DFT results

ordered In0.5Al0.5Sb [R3m, no. 160] was studied in GGA-PBEsol, where its unit cell volume (hexagonal axes) equals 386.8 Å³ and its number of atoms in the cell equals 12.

Within r2SCAN+rVV10, cadmium chloride (CdCl2) [R-3m, no. 166] is found to have a volume of the conventional unit cell (hexagonal axes) of 221.0 Å³, a number of formula units Z of 3 and a volume per atom of 24.55 Å³.